Simulation summary

Formula	Space group	Method	Remark	Magnetic moment [μB per formula unit]
GeHf2Ni	P21/m, No. 11	r2SCAN	-	0.00
InN6W2Y	P21/m, No. 11	r2SCAN+rVV10	-	0.00
C2Li3MnO8	P-1, No. 2	r2SCAN+U	-	0.00
MnNbSi	P-62m, No. 189	revTPSS	-	0.00
KTbTe4	P4/nbm	r2SCAN	4f moments left out	0.00
NaSc2Te4	R-3m, No. 166	r2SCAN+rVV10	-	0.00
MnIr2O4	Fd-3m	r2SCAN+U	-	0.00
KAgPu2S4	Cmcm	r2SCAN	-	0.00
AmP (americium phosphide)	Fm-3m, No. 225	HSEsol	-	6.00
MnSbTe	P3m1	LDA	other calculations of this phase find no net moment	2.67
half-Heusler BiCoHf	-	r2SCAN+rVV10	-	0.00
diyttrium carbide electride	-	MS2	-	0.29
B2NiTa	Pnma, No. 62	r2SCAN	-	0.00
Ga8NiSc2	P4/mmm, No. 123	r2SCAN	-	0.00
KIO3	Pnma	r2SCAN	-	0.00
Cr4N5Zr	I4/mmm, No. 139	r2SCAN	another spin order may be lower	11.35
AlGe2Na4O12PTi	Cc, No. 9	r2SCAN	-	0.00
Tl2CdGeTe4	I-42m	r2SCAN	-	0.00
Cr4LiNiS8	F-43m, No. 216	r2SCAN	-	9.00
Cu2NiWO5	C2/m	r2SCAN+U	the magnetic order is undecided	0.00
V2FeCo3	C2	SOGGA11	another spin order may be lower	3.57
P2O3 (diphosphorus trioxide)	P21/m, No. 11	PBE	-	0.00
KLaWH9	P-6m2	r2SCAN	-	0.00
BaGeNa2O4	I-42m, No. 121	HSE06	-	0.00